Computed values

Formula, Space group, Theory, Result
Sn2S3Te, C2, PET-OMAD-S (machine-learned potential), conventional cell volume 360.7 Å³; number of atoms in the cell 12
K2MoO3Se, "C2/m, No. 12", r²SCAN+rVV10, conventional cell volume 581.8 Å³; number of atoms in the cell 28; volume per atom 20.78 Å³
CrRh3Ir6, P21/m, r2SCAN meta-GGA, conventional cell volume (20 atoms) 277.8 Å³
CdSb, "Pbca, No. 61", PET-OMat-S (machine-learned potential), conventional cell volume 483.6 Å³; number of atoms in the cell 16; volume per atom 30.22 Å³